Calculated properties

## C15 Co<sub>2</sub>Nb in Fd-3m
LDA results
cell volume: 286.5 Å³
number of formula units Z: 8

## Al<sub>3</sub>Cu<sub>2</sub>Sc in P6/mmm
r²SCAN results
unit cell volume: 93.44 Å³
number of formula units Z: 1

## rock-salt cesium fluoride
GGA-PBE results
volume of the conventional unit cell (8 atoms): 229.0 Å³

## C<sub>18</sub>H<sub>10</sub>Cl<sub>2</sub>As<sub>2</sub> in P2<sub>1</sub>/c
rVV10 results
cell volume V (Z = 2): 785.3 Å³

## rock-salt niobium carbide in Fm-3m
PET-OMAD-S (machine-learned potential) results
unit cell volume (Z = 4): 88.24 Å³

## bismuth oxyselenide in I4/mmm
GGA-PBEsol results
conventional cell volume (Z = 2): 182.3 Å³

## orthorhombic BeSiN2 in Pna21
PET-OMAD-S (machine-learned potential) results
conventional cell volume: 133.6 Å³
number of atoms in the cell: 16

## V<sub>7</sub>P<sub>6</sub>O<sub>24</sub> in P-1
r2SCAN+U results
volume of the conventional unit cell (37 atoms): 413.7 Å³

## GaInO<sub>3</sub> II
r²SCAN results
cell volume V: 115.8 Å³
number of formula units Z: 2

## AlBeTc<sub>3</sub>Si<sub>4</sub> in Imm2
r²SCAN results
unit cell volume: 225.7 Å³
number of formula units Z: 2

## NiBaSe<sub>2</sub>O<sub>8</sub> in R-3
GGA-PBEsol results
unit cell volume (hexagonal axes, Z = 3): 479.9 Å³

## NiUSr<sub>2</sub>O<sub>6</sub> in Fm-3m
SevenNet-l3i5 (machine-learned potential) results
cell volume: 556.1 Å³
number of atoms in the cell: 40